Computed values

We ran hybrid DFT (HSE06) on cadmium selenide (C2, no. 5) (remark: doubtful) and found that its unit-cell volume is 308.4 Å³ and its number of formula units Z is 6.
We ran MACE-MPA-0 (machine-learned potential) on Hf2NbWC4 (C2/m, no. 12) and found that its unit-cell volume (Z = 2) is 184.8 Å³ and its volume per atom is 11.55 Å³.
When cesium metavanadate (Pbcm, no. 57) is calculated with HSE06+D3, the unit-cell volume is 371.8 Å³ and the number of formula units Z is 4.
We ran MACE-MPA-0 (machine-learned potential) on HfZr3O8 (Pmmm, no. 47) and found that its unit-cell volume is 135.6 Å³ and its number of formula units Z is 1.